Computed values

formula	symmetry	case	method	result	experiment
NaCl-type ytterbium monosulfide	-	-	HSE06+D3	compression modulus 65 GPa	bulk modulus 72 GPa
CsGeB₃O₇	Pna2₁	geometry optimized with r2SCAN	r2SCANh	calculated bandgap energy 6.5 eV	band gap 5.76 eV
K5AgBr6	C2/m	-	HSE	calculated Eg (direct) 4.48 eV; calculated Eg (with SOC) 4.38 eV	-
Sc₂Sr₂O₅	C2/m	-	r²SCAN	energy above the ground-state hull 92 meV atom⁻¹; cohesive energy of the solid 6.28 eV/atom; density 4.32 g/cm3	-